DFT results

Task: estimate the r2SCAN+rVV10 result for PbBi2Te2Se2 (R-3m).
Answer: theoretical smallest valence-to-conduction band separation at the same k-point 0.57 eV and theoretical E$_{g}$ (with SOC) 0.17 eV

Q: What does r²SCAN give for cubic Hf$_{3}$N$_{4}$?
A: The one-dimensional rms displacement of Hf atoms at 0 K is 0.027 Å and the one-dimensional rms displacement of N atoms at 0 K is 0.050 Å.